Q: What does r2SCAN+rVV10 give for MgSnAsP in I212121 (at 600 K)?
A: The third- to second-order force ratio F$_{3}$/F$_{2}$ in percent at classical thermal displacements is 26, the 4ph percentage of the scattering rate of heat-carrying modes is 17 and the off-diagonal contribution to lattice thermal conductivity in percent is 2.

Q: What does r²SCAN give for La(CO3)(OH) in P212121 (at 300 K)?
A: The third- to second-order force ratio F$_{3}$/F$_{2}$ in percent at classical thermal displacements is 14.

Q: What does r²SCAN give for Cu2ZnSiTe2Se2 in Fmm2 (at 600 K)?
A: The third- to second-order force ratio F$_{3}$/F$_{2}$ in percent at classical thermal displacements is 29, the 4ph percentage of the scattering rate of heat-carrying modes is 22 and the off-diagonal contribution to lattice thermal conductivity in percent is 6.

Task: estimate the r2SCAN+rVV10 result for InSiTe in R-3m (T = 300 K).
Answer: third- to second-order force ratio F$_{3}$/F$_{2}$ in percent at classical thermal displacements 17, 4ph percentage of the scattering rate of heat-carrying modes 25 and off-diagonal contribution to lattice thermal conductivity in percent 0.00

Task: estimate the r2SCAN+rVV10 result for CuGeS$_{3}$ in P2$_{1}$/m (T = 300 K).
Answer: third- to second-order force ratio F$_{3}$/F$_{2}$ in percent at classical thermal displacements 19, 4ph percentage of the scattering rate of heat-carrying modes 11 and off-diagonal contribution to lattice thermal conductivity in percent 2

Task: estimate the r²SCAN result for AuY$_{3}$O$_{6}$ in P-1 (T = 300 K).
Answer: third- to second-order force ratio F$_{3}$/F$_{2}$ in percent at classical thermal displacements 14, 4ph percentage of the scattering rate of heat-carrying modes 5 and off-diagonal contribution to lattice thermal conductivity in percent 3

Q: What does r²SCAN give for L12 IrMn$_{3}$ in Pm-3m (T = 300 K) (remark: These force constants put the top of the spectrum at 283 cm⁻¹, where frozen waves give 303, so the fit is doubtful)?
A: The third- to second-order force ratio F$_{3}$/F$_{2}$ in percent at classical thermal displacements is 13, the 4ph percentage of the scattering rate of heat-carrying modes is 6 and the off-diagonal contribution to lattice thermal conductivity in percent is 2.

Q: What does r²SCAN give for In$_{3}$AuO$_{6}$ in P-1 (T = 300 K)?
A: The third- to second-order force ratio F$_{3}$/F$_{2}$ in percent at classical thermal displacements is 15, the 4ph percentage of the scattering rate of heat-carrying modes is 8 and the off-diagonal contribution to lattice thermal conductivity in percent is 4.

Q: What does r²SCAN give for DyRbO$_{2}$ in R-3m (T = 600 K)?
A: The third- to second-order force ratio F$_{3}$/F$_{2}$ in percent at classical thermal displacements is 26, the 4ph percentage of the scattering rate of heat-carrying modes is 21 and the off-diagonal contribution to lattice thermal conductivity in percent is 7.

Q: What does r²SCAN give for anatase TiO$_{2}$ in I4$_{1}$/amd (T = 300 K)?
A: The third- to second-order force ratio F$_{3}$/F$_{2}$ in percent at classical thermal displacements is 13, the 4ph percentage of the scattering rate of heat-carrying modes is 12 and the off-diagonal contribution to lattice thermal conductivity in percent is 6.

Task: estimate the r2SCAN+rVV10 result for BaCuInSe3 in Cmcm (T/K = 300).
Answer: third- to second-order force ratio F$_{3}$/F$_{2}$ in percent at classical thermal displacements 27, 4ph percentage of the scattering rate of heat-carrying modes 8 and off-diagonal contribution to lattice thermal conductivity in percent 19

Q: What does r²SCAN give for CuLa$_{3}$SiS$_{7}$ in P6$_{3}$ (T = 300 K)?
A: The third- to second-order force ratio F$_{3}$/F$_{2}$ in percent at classical thermal displacements is 17, the 4ph percentage of the scattering rate of heat-carrying modes is 4 and the off-diagonal contribution to lattice thermal conductivity in percent is 6.

Task: estimate the r2SCAN+rVV10 result for SnSrOTe in Pnma (T = 600 K).
Answer: third- to second-order force ratio F$_{3}$/F$_{2}$ in percent at classical thermal displacements 29, 4ph percentage of the scattering rate of heat-carrying modes 21 and off-diagonal contribution to lattice thermal conductivity in percent 28

Q: What does r2SCAN+rVV10 give for AuInSe2 in I-42m (at 300 K)?
A: The third- to second-order force ratio F$_{3}$/F$_{2}$ in percent at classical thermal displacements is 21, the 4ph percentage of the scattering rate of heat-carrying modes is 13 and the off-diagonal contribution to lattice thermal conductivity in percent is 6.

Task: estimate the r²SCAN result for VNaO$_{2}$F$_{2}$ in P2$_{1}$ (T = 300 K).
Answer: third- to second-order force ratio F$_{3}$/F$_{2}$ in percent at classical thermal displacements 17, 4ph percentage of the scattering rate of heat-carrying modes 17 and off-diagonal contribution to lattice thermal conductivity in percent 20

Task: estimate the r2SCAN+rVV10 result for Al$_{2}$Ag$_{2}$Te$_{3}$Se in C2 (T = 300 K).
Answer: third- to second-order force ratio F$_{3}$/F$_{2}$ in percent at classical thermal displacements 22, 4ph percentage of the scattering rate of heat-carrying modes 25 and off-diagonal contribution to lattice thermal conductivity in percent 8

Q: What does r²SCAN give for BaLaON in Pca21 (at 300 K)?
A: The third- to second-order force ratio F$_{3}$/F$_{2}$ in percent at classical thermal displacements is 18, the 4ph percentage of the scattering rate of heat-carrying modes is 8 and the off-diagonal contribution to lattice thermal conductivity in percent is 5.

Q: What does r²SCAN give for Sr3Ga3SbSi2O14 in P321 (at 300 K)?
A: The third- to second-order force ratio F$_{3}$/F$_{2}$ in percent at classical thermal displacements is 15, the 4ph percentage of the scattering rate of heat-carrying modes is 16 and the off-diagonal contribution to lattice thermal conductivity in percent is 24.

Task: estimate the r2SCAN+rVV10 result for Al$_{5}$AgSe$_{8}$ in P-42m (T = 600 K).
Answer: third- to second-order force ratio F$_{3}$/F$_{2}$ in percent at classical thermal displacements 25, 4ph percentage of the scattering rate of heat-carrying modes 27 and off-diagonal contribution to lattice thermal conductivity in percent 17

Q: What does r²SCAN give for Mg$_{2}$OSe in Pmmn (T = 600 K)?
A: The third- to second-order force ratio F$_{3}$/F$_{2}$ in percent at classical thermal displacements is 21, the 4ph percentage of the scattering rate of heat-carrying modes is 15 and the off-diagonal contribution to lattice thermal conductivity in percent is 12.

Task: estimate the r2SCAN+rVV10 result for CaAl2Si2-type BaMg2As2 in P-3m1 (at 600 K).
Answer: third- to second-order force ratio F$_{3}$/F$_{2}$ in percent at classical thermal displacements 26, 4ph percentage of the scattering rate of heat-carrying modes 12 and off-diagonal contribution to lattice thermal conductivity in percent 3

Task: estimate the r²SCAN result for Zn4SeS3 in P-43m (at 300 K).
Answer: third- to second-order force ratio F$_{3}$/F$_{2}$ in percent at classical thermal displacements 21, 4ph percentage of the scattering rate of heat-carrying modes 15 and off-diagonal contribution to lattice thermal conductivity in percent 1

Q: What does r²SCAN give for Cr$_{2}$MnSe$_{4}$ in C2/m (T = 600 K)?
A: The third- to second-order force ratio F$_{3}$/F$_{2}$ in percent at classical thermal displacements is 25, the 4ph percentage of the scattering rate of heat-carrying modes is 13 and the off-diagonal contribution to lattice thermal conductivity in percent is 10.

Q: What does r2SCAN+rVV10 give for ThNI in P4/nmm (T = 600 K)?
A: The third- to second-order force ratio F$_{3}$/F$_{2}$ in percent at classical thermal displacements is 17, the 4ph percentage of the scattering rate of heat-carrying modes is 19 and the off-diagonal contribution to lattice thermal conductivity in percent is 2.